When HgMg$_3$S$_3$Se in R3m is calculated with r²SCAN+D3(BJ), the volume of the conventional unit cell (hexagonal axes) is 575.5 Å³ and the number of formula units Z is 3.
When NaInTe2 in I4/mcm is calculated with HSEsol, the volume of the conventional unit cell (16 atoms) is 484.3 Å³.
We ran DFT (r2SCAN) on Ac4Pt3Te in P63/mmc and found that its volume of the conventional unit cell is 517.0 Å³ and its number of formula units Z is 2.
We ran r²SCAN+rVV10 on Fr2VS2 in Ibam and found that its volume of the conventional unit cell is 665.8 Å³ and its number of atoms in the cell is 20.
We ran hybrid DFT (HSE06) on Li$_2$ZnGeO$_4$ in Pc and found that its volume of the conventional unit cell (Z = 2) is 173.9 Å³.
We ran DFT (r2SCAN) on Li$_2$CuNbSe$_4$ in P$\bar{4}$2m and found that its volume of the conventional unit cell is 221.2 Å³ and its number of atoms in the cell is 8.
We ran DFT-PBEsol on Li2TlCl3 in Immm and found that its volume of the conventional unit cell is 261.1 Å³ and its number of atoms in the cell is 12.
We ran optB88-vdW on CuSe3Br in Pmna and found that its volume of the conventional unit cell is 514.0 Å³, its number of formula units Z is 4 and its volume per atom is 25.70 Å³.
When Ir5Al3 in Cmmm is calculated with DFT (r2SCAN), the volume of the conventional unit cell is 221.7 Å³ and the number of atoms in the cell is 16.
When VSn in I4/mmm is calculated with DFT (r2SCAN), the volume of the conventional unit cell (8 atoms) is 152.1 Å³ and the volume per atom is 19.01 Å³.
When In$_2$SSe$_2$ in R$\bar{3}$m is calculated with optB86b-vdW, the volume of the conventional unit cell (hexagonal axes, 15 atoms) is 368.0 Å³ and the volume per atom is 24.53 Å³.
We ran HSE06+D3 on Hg$_3$TiO$_2$F$_6$ in R$\bar{3}$m and found that its volume of the conventional unit cell (hexagonal axes) is 518.8 Å³, its number of atoms in the cell is 36 and its volume per atom is 14.41 Å³.